crystal & space group & case & theory & result \\
\hline
LiSrN & No. 131 & (100) surface plane, terminated by half a layer of Sr2N over Li2N, from the bulk band edges & r²SCAN & CBM depth below vacuum 1.22 eV \\
HfZrCu & No. 107 & - & PET-MAD-S 1.6 (machine-learned potential) & polycrystalline shear modulus in the Voigt-Reuss-Hill approximation 47.04 GPa; VRH Young's modulus 122.7 GPa; C11 149.9 GPa; C12 62.70 GPa; C13 89.90 GPa; C33 162.9 GPa \\